Hf₂Mn₃Ni (space group R-3m), j: 1.15, double counting: fixed, bands: r2scan, kelvin: 600, wavelength: 5000 by r2SCAN+DMFT at 600 K with J = 1.15 eV and a fixed double counting → band gap in the paramagnetic state (DMFT optics) 0.0 eV, reflectivity at 5000 nm (DMFT) 82 %, DMFT absorption coefficient at 5000 nm 25.6 per μm, optical spectral weight ratio SW_DMFT/SW_band (0.5 eV cutoff) 81 %, fraction of incident solar energy absorbed by the flat metal surface in DMFT 37.7 %, DMFT luminous transmittance of a 10 nm thick metallic film 21 %